With DFT (r2SCAN), we obtain for P<sub>2</sub>Ru<sub>2</sub>Th (Pnma, #62) a magnetization M of 0.00 μ_B/atom.
With DFT (r2SCAN), we obtain for Ga<sub>2</sub>MoNb<sub>5</sub> (P-4m2, #115) a magnetization M of 0.00 μ_B/atom.
Calculations on BeHo<sub>2</sub>Ir<sub>2</sub> (C2/c, #15) with DFT (r2SCAN) (remark: 4f moments left out) yield a magnetization M of 0.00 μ_B/atom.
Calculations on CoMn<sub>3</sub>P<sub>3</sub> (P2<sub>1</sub>/m, #11) with r2SCAN+rVV10 yield a magnetization M of 0.44 μ_B/atom.
Calculations on MgNTi<sub>3</sub> (Pm-3m, #221) with DFT (r2SCAN) yield a magnetization M of 0.00 μ_B/atom.
With DFT (r2SCAN), we obtain for Hf<sub>2</sub>Rh<sub>5</sub>Sn (Pbam, #55) a magnetization M of 0.00 μ_B/atom.
With DFT (r2SCAN), we obtain for CrNpS<sub>6</sub>Sr<sub>2</sub> (P2<sub>1</sub>/c, #14) a magnetization M of 0.50 μ_B/atom.
With HSEsol, we obtain for Al<sub>4</sub>BeTe<sub>7</sub> (P2<sub>1</sub>, #4) a magnetization M of 0.00 μ_B/atom.